orthorhombic GeAsSe [Pnna], Cl substituting for Se
functional: DD-RSH-CAM
ZPL (h⁺ capture at q = 0): 1.67 eV
relaxation energy E_rel (hole capture, initial charge 0): 0.65 eV
mean phonon energy Eph for capture of a hole by the 0 charge state: 15 meV
lower bound on the HR factor for hole capture at charge 0: 42.6
classical barrier for nonradiative hole capture in charge state 0: 0.41 eV
Eem (radiative h⁺ capture, initial charge 0): 1.03 eV

monoclinic BiSb3S6 [Cm]
functional: optB86b-vdW
calculated band-gap energy: 0.59 eV

tetragonal CoNb5Si2 [P-4m2]
functional: DFT-PBEsol
remark: without LO-TO splitting
highest Γ-point phonon frequency: 321 cm-1

(010) orthorhombic PdCrAs surface [Pnma], 7.5-Å-thick slab
functional: DFT-r2SCAN
net magnetic moment μ: 1.12 μB per atom